Computed values

RbInTe2 [I4/mcm, tetragonal]
functional: Boltzmann equation in the hybrid HSE06
share of the lattice thermal conductivity that is tunnelling between modes at 300 K by the Boltzmann equation in HSE06: 7.81 %
ratio of the best direction's lattice thermal conductivity to the worst's at 300 K by the Boltzmann equation in HSE06: 3.85
lattice thermal conductivity in its worst direction at 300 K by the Boltzmann equation in HSE06: 0.48 W/(m K)
mean width of the phonons, as a share of their frequency, at 300 K by the Boltzmann equation in HSE06: 3.00 %
mean lattice thermal conductivity in HSE06 at 300 K: 0.943 W/(m K)

Bi2TiO5 [Cmc21]
functional: Boltzmann equation in the hybrid HSE06
share of the lattice thermal conductivity that is tunnelling between modes at 300 K by the Boltzmann equation in HSE06: 34.00 %
ratio of the best direction's lattice thermal conductivity to the worst's at 300 K by the Boltzmann equation in HSE06: 1.63
lattice thermal conductivity in its worst direction at 300 K by the Boltzmann equation in HSE06: 1.16 W/(m K)
mean width of the phonons, as a share of their frequency, at 300 K by the Boltzmann equation in HSE06: 6.00 %
mean lattice thermal conductivity in HSE06 at 300 K: 1.47 W/(m K)